Al₂Co₃RhNi₂ (Fmmm) / N12 / volume of the conventional unit cell (32 atoms): 368.4 Å³
RbZn(SO4)Cl (P21/c) / r²SCAN / volume of the conventional unit cell: 585.0 Å³ / number of formula units Z: 4
Zn(OCN)₂ (C2/m) / r2SCAN+rVV10 / volume of the conventional unit cell: 166.9 Å³ / number of atoms in the cell: 14
LiYZn₂Si₂ (P-3m1) / r²SCAN / volume of the conventional unit cell: 101.5 Å³ / number of formula units Z: 1
CdCuVO₄ (Cm) / PBEsol (remark: doubtful) / volume of the conventional unit cell: 157.1 Å³ / number of atoms in the cell: 14 / volume per atom: 11.22 Å³
Ta₅NbC₆ (C2/m) / PBEsol / volume of the conventional unit cell: 263.2 Å³ / number of formula units Z: 2
AlBN₂ (P3m1) / LAK / volume of the conventional unit cell (4 atoms): 33.20 Å³
ordered GeZr₀.₅Ti₀.₅O₃ (I4mm) / MACE-MPA-0 (machine-learned potential) / volume of the conventional unit cell (20 atoms): 283.4 Å³
inverse perovskite LiSrH₃ / PET-OMat-S+D3(BJ) (machine-learned potential) / volume of the conventional unit cell (Z = 1): 51.99 Å³ / volume per atom: 10.40 Å³
CuAl₈ (I4/mmm) / PBEsol / volume of the conventional unit cell (Z = 2): 280.4 Å³
TaNbC₂ (P4/mmm) / PBEsol / volume of the conventional unit cell: 43.85 Å³ / number of formula units Z: 1
BaMgCuAs₂ (I-4m2) / r²SCAN / volume of the conventional unit cell: 230.6 Å³ / number of formula units Z: 2